Computed values

r2SCAN+rVV10 run on 1T-PdS2 (space group No. 164) finished: intraband plasma frequency = 2.35 eV, rms electron group velocity at E_F = 3.60 ×10⁵ m/s, ρλ = 34.0 ×10⁻¹⁶ Ω m², minimum plasma frequency = 2.35 eV, largest principal value of ω_p = 2.36 eV, ρλ along the most favorable axis = 32.6 ×10⁻¹⁶ Ω m²
r2SCAN+rVV10 run on Cs3Rb2S6U (space group No. 12) finished: intraband plasma frequency = 0.63 eV, rms electron group velocity at E_F = 0.77 ×10⁵ m/s, ρλ = 108 ×10⁻¹⁶ Ω m², minimum plasma frequency = 0.31 eV, largest principal value of ω_p = 0.85 eV, ρλ along the most favorable axis = 62.7 ×10⁻¹⁶ Ω m²
DFT-r2SCAN run on Al2CrNiRh2Ti2 (space group No. 115) finished: intraband plasma frequency = 2.74 eV, rms electron group velocity at E_F = 2.78 ×10⁵ m/s, ρλ = 19.7 ×10⁻¹⁶ Ω m², minimum plasma frequency = 2.67 eV, largest principal value of ω_p = 2.88 eV, ρλ along the most favorable axis = 18.8 ×10⁻¹⁶ Ω m²
DFT-r2SCAN run on NbCuZnGa (space group Pmmm) finished: intraband plasma frequency = 4.45 eV, rms electron group velocity at E_F = 5.44 ×10⁵ m/s, ρλ = 14.9 ×10⁻¹⁶ Ω m², minimum plasma frequency = 3.91 eV, largest principal value of ω_p = 4.76 eV, ρλ along the most favorable axis = 12.5 ×10⁻¹⁶ Ω m²
DFT-r2SCAN run on SrCuIn6 (space group P4/mmm) finished: intraband plasma frequency = 4.77 eV, rms electron group velocity at E_F = 9.44 ×10⁵ m/s, ρλ = 21.6 ×10⁻¹⁶ Ω m², minimum plasma frequency = 3.92 eV, largest principal value of ω_p = 5.15 eV, ρλ along the most favorable axis = 19.0 ×10⁻¹⁶ Ω m²
DFT-r2SCAN run on PdRhTi2 (space group No. 123) finished: intraband plasma frequency = 4.73 eV, rms electron group velocity at E_F = 3.80 ×10⁵ m/s, ρλ = 9.34 ×10⁻¹⁶ Ω m², minimum plasma frequency = 4.69 eV, largest principal value of ω_p = 4.82 eV, ρλ along the most favorable axis = 9.12 ×10⁻¹⁶ Ω m²
DFT-r2SCAN run on Y5Ag3 (space group P4/mmm) finished: intraband plasma frequency = 3.06 eV, rms electron group velocity at E_F = 3.99 ×10⁵ m/s, ρλ = 22.6 ×10⁻¹⁶ Ω m², minimum plasma frequency = 1.09 eV, largest principal value of ω_p = 3.66 eV, ρλ along the most favorable axis = 15.8 ×10⁻¹⁶ Ω m²
DFT-r2SCAN run on EuSn2Zn2 (space group No. 11) finished: intraband plasma frequency = 3.49 eV, rms electron group velocity at E_F = 7.82 ×10⁵ m/s, ρλ = 35.3 ×10⁻¹⁶ Ω m², minimum plasma frequency = 1.20 eV, largest principal value of ω_p = 4.64 eV, ρλ along the most favorable axis = 22.3 ×10⁻¹⁶ Ω m²
DFT-r2SCAN run on Au4IrSc5 (space group No. 123) finished: intraband plasma frequency = 5.25 eV, rms electron group velocity at E_F = 5.73 ×10⁵ m/s, ρλ = 10.7 ×10⁻¹⁶ Ω m², minimum plasma frequency = 4.50 eV, largest principal value of ω_p = 5.59 eV, ρλ along the most favorable axis = 9.48 ×10⁻¹⁶ Ω m²
DFT-r2SCAN run on LaPdAl (space group P-62m) finished: intraband plasma frequency = 2.95 eV, rms electron group velocity at E_F = 3.17 ×10⁵ m/s, ρλ = 20.2 ×10⁻¹⁶ Ω m², minimum plasma frequency = 2.47 eV, largest principal value of ω_p = 3.73 eV, ρλ along the most favorable axis = 12.7 ×10⁻¹⁶ Ω m²
DFT-r2SCAN run on GaNi6V (space group No. 123) finished: intraband plasma frequency = 1.98 eV, rms electron group velocity at E_F = 3.15 ×10⁵ m/s, ρλ = 44.6 ×10⁻¹⁶ Ω m², minimum plasma frequency = 1.91 eV, largest principal value of ω_p = 2.11 eV, ρλ along the most favorable axis = 40.3 ×10⁻¹⁶ Ω m²
DFT-r2SCAN run on Ag4Zr (space group No. 62) finished: intraband plasma frequency = 3.13 eV, rms electron group velocity at E_F = 3.87 ×10⁵ m/s, ρλ = 21.9 ×10⁻¹⁶ Ω m², minimum plasma frequency = 2.86 eV, largest principal value of ω_p = 3.42 eV, ρλ along the most favorable axis = 20.6 ×10⁻¹⁶ Ω m²